First-principles data

crystal & symmetry & theory & result \\
\hline
Fr2NpS3 & C2/c & r2SCAN+rVV10 & 6d orbital population per Np atom (occupied states) 2.5; 5f orbital population per Np atom (occupied states) 3.9; band center ε_5f − E_VBM of occupied Np states -1.13 eV; 3p orbital population per S atom (occupied states) 4.7; band center ε_3p − E_VBM of occupied S states -2.02 eV \\
S3SeSn2 & R-3m & r2SCAN+rVV10 & 5s orbital population per Sn atom (occupied states) 1.2; band center ε_5s − E_VBM of occupied Sn states -7.52 eV; 5p orbital population per Sn atom (occupied states) 2.0; 4p orbital population per Se atom (occupied states) 4.4; band center ε_4p − E_VBM of occupied Se states -1.75 eV; 3p orbital population per S atom (occupied states) 4.6 \\
Zr5Ge2Te2 & Cmce & DFT (r2SCAN) & 4d orbital population per Zr atom (occupied states) 3.3; centre of gravity of the occupied Zr 4d states with respect to the Fermi energy -2.25 eV; 4s orbital population per Ge atom (occupied states) 1.3; centre of gravity of the occupied Ge 4s states with respect to the Fermi energy -9.41 eV; 4p orbital population per Ge atom (occupied states) 3.0; centre of gravity of the occupied Ge 4p states with respect to the Fermi energy -3.35 eV \\
Sn4Y5 & P63/mcm & DFT (r2SCAN) & 4d orbital population per Y atom (occupied states) 2.1; centre of gravity of the occupied Y 4d states with respect to the Fermi energy -1.78 eV; 5s orbital population per Sn atom (occupied states) 1.4; centre of gravity of the occupied Sn 5s states with respect to the Fermi energy -7.26 eV; 5p orbital population per Sn atom (occupied states) 3.0; centre of gravity of the occupied Sn 5p states with respect to the Fermi energy -1.98 eV \\
As4Hf3Ni3Pd & Pm & DFT (r2SCAN) & 4s orbital population per As atom (occupied states) 1.5; centre of gravity of the occupied As 4s states with respect to the Fermi energy -12.31 eV; 4p orbital population per As atom (occupied states) 3.8; centre of gravity of the occupied As 4p states with respect to the Fermi energy -4.48 eV \\
HgH2SeBr2 & Cmc21 & r2SCAN+rVV10 & 5d orbital population per Hg atom (occupied states) 10; band center ε_5d − E_VBM of occupied Hg states -5.72 eV; 1s orbital population per H atom (occupied states) 0.6; band center ε_1s − E_VBM of occupied H states -4.90 eV; 4p orbital population per Se atom (occupied states) 4.2; band center ε_4p − E_VBM of occupied Se states -3.42 eV \\
Co5GaS8 & F-43m & DFT (r2SCAN) & 3d orbital population per Co atom (occupied states) 7.7; band center ε_3d − E_VBM of occupied Co states -2.30 eV; 4s orbital population per Ga atom (occupied states) 1.0; band center ε_4s − E_VBM of occupied Ga states -8.98 eV; 4p orbital population per Ga atom (occupied states) 1.7; 3p orbital population per S atom (occupied states) 4.6 \\
Mg8CuAu2 & Immm & DFT (r2SCAN) & 3d orbital population per Cu atom (occupied states) 9.9; centre of gravity of the occupied Cu 3d states with respect to the Fermi energy -3.08 eV; 5d orbital population per Au atom (occupied states) 9.8; centre of gravity of the occupied Au 5d states with respect to the Fermi energy -5.31 eV \\
Li5Mn6O12 & P1 & r2SCAN+U & 3d orbital population per Mn atom (occupied states) 4.9; band center ε_3d − E_VBM of occupied Mn states -3.87 eV; 2p orbital population per O atom (occupied states) 5.1; band center ε_2p − E_VBM of occupied O states -3.55 eV \\
La3MgPd8 & R3m & DFT (r2SCAN) & 5d orbital population per La atom (occupied states) 2.2; centre of gravity of the occupied La 5d states with respect to the Fermi energy -2.81 eV; 4f orbital population per La atom (occupied states) 0.2; centre of gravity of the occupied La 4f states with respect to the Fermi energy -2.40 eV; 4d orbital population per Pd atom (occupied states) 9.3; centre of gravity of the occupied Pd 4d states with respect to the Fermi energy -3.05 eV \\
C6H16F6N2OTi & P-1 & r2SCAN+rVV10 & 2p orbital population per N atom (occupied states) 3.5; band center ε_2p − E_VBM of occupied N states -5.97 eV; 1s orbital population per H atom (occupied states) 0.6; band center ε_1s − E_VBM of occupied H states -4.47 eV; 3d orbital population per Ti atom (occupied states) 1.7; band center ε_3d − E_VBM of occupied Ti states -3.07 eV \\
C6H14N4O6 & P21/c & r2SCAN+rVV10 & 2p orbital population per C atom (occupied states) 2.1; band center ε_2p − E_VBM of occupied C states -5.37 eV; 1s orbital population per H atom (occupied states) 0.5; band center ε_1s − E_VBM of occupied H states -6.02 eV; 2p orbital population per O atom (occupied states) 4.6; band center ε_2p − E_VBM of occupied O states -3.67 eV \\
Ge4Hf3Zr2 & P21/c & DFT (r2SCAN) & 4p orbital population per Ge atom (occupied states) 3.0; centre of gravity of the occupied Ge 4p states with respect to the Fermi energy -3.13 eV \\
Pt2AgIn & Cmmm & DFT (r2SCAN) & 5p orbital population per In atom (occupied states) 2.2; centre of gravity of the occupied In 5p states with respect to the Fermi energy -4.51 eV \\
Ba2InS6Ta & P21/c & r2SCAN+rVV10 & 3p orbital population per S atom (occupied states) 4.9; band center ε_3p − E_VBM of occupied S states -1.83 eV \\
Al9Ni3Zr2 & C2/c & DFT (r2SCAN) & 4d orbital population per Zr atom (occupied states) 3.4; centre of gravity of the occupied Zr 4d states with respect to the Fermi energy -2.48 eV; 3d orbital population per Ni atom (occupied states) 8.9; centre of gravity of the occupied Ni 3d states with respect to the Fermi energy -2.99 eV; 3p orbital population per Al atom (occupied states) 2.2; centre of gravity of the occupied Al 3p states with respect to the Fermi energy -4.33 eV \\
Au3CsSi & C2/m & DFT (r2SCAN) & 5p orbital population per Cs atom (occupied states) 6.0; centre of gravity of the occupied Cs 5p states with respect to the Fermi energy -10.13 eV; 5d orbital population per Au atom (occupied states) 9.7; centre of gravity of the occupied Au 5d states with respect to the Fermi energy -4.76 eV; 3p orbital population per Si atom (occupied states) 3.3; centre of gravity of the occupied Si 3p states with respect to the Fermi energy -3.80 eV \\
TmIrSn & P-62m & DFT (r2SCAN) & 5p orbital population per Sn atom (occupied states) 2.8; centre of gravity of the occupied Sn 5p states with respect to the Fermi energy -3.28 eV \\
CaP2Pt2Y & P-3m1 & DFT (r2SCAN) & 4d orbital population per Y atom (occupied states) 2.0; centre of gravity of the occupied Y 4d states with respect to the Fermi energy -3.28 eV; 5d orbital population per Pt atom (occupied states) 9.1; centre of gravity of the occupied Pt 5d states with respect to the Fermi energy -3.81 eV; 3p orbital population per P atom (occupied states) 4.0; centre of gravity of the occupied P 3p states with respect to the Fermi energy -3.86 eV \\
B2Eu3Ni13 & P6/mmm & DFT (r2SCAN) & 2p orbital population per B atom (occupied states) 2.6; centre of gravity of the occupied B 2p states with respect to the Fermi energy -4.29 eV \\
Zr4CoGa12 & Im-3m & DFT (r2SCAN) & 4d orbital population per Zr atom (occupied states) 3.2; centre of gravity of the occupied Zr 4d states with respect to the Fermi energy -2.97 eV; 3d orbital population per Co atom (occupied states) 8.1; centre of gravity of the occupied Co 3d states with respect to the Fermi energy -2.04 eV; 4s orbital population per Ga atom (occupied states) 1.0; centre of gravity of the occupied Ga 4s states with respect to the Fermi energy -7.10 eV \\
Pt2SiTm & Pnma & DFT (r2SCAN) & 5d orbital population per Tm atom (occupied states) 2.1; centre of gravity of the occupied Tm 5d states with respect to the Fermi energy -3.40 eV; 5d orbital population per Pt atom (occupied states) 9.0; centre of gravity of the occupied Pt 5d states with respect to the Fermi energy -4.01 eV; 3p orbital population per Si atom (occupied states) 2.9; centre of gravity of the occupied Si 3p states with respect to the Fermi energy -4.56 eV \\
CdCeI6 & P-31m & r2SCAN+rVV10 & 5d orbital population per Ce atom (occupied states) 2.2; 4f orbital population per Ce atom (occupied states) 1.1; band center ε_4f − E_VBM of occupied Ce states -0.79 eV; 4d orbital population per Cd atom (occupied states) 10; band center ε_4d − E_VBM of occupied Cd states -7.97 eV; 5p orbital population per I atom (occupied states) 5.3 \\
Cu7Pt & Fm-3m & DFT (r2SCAN) & 5d orbital population per Pt atom (occupied states) 9.2; centre of gravity of the occupied Pt 5d states with respect to the Fermi energy -3.61 eV; 3d orbital population per Cu atom (occupied states) 9.8; centre of gravity of the occupied Cu 3d states with respect to the Fermi energy -2.78 eV \\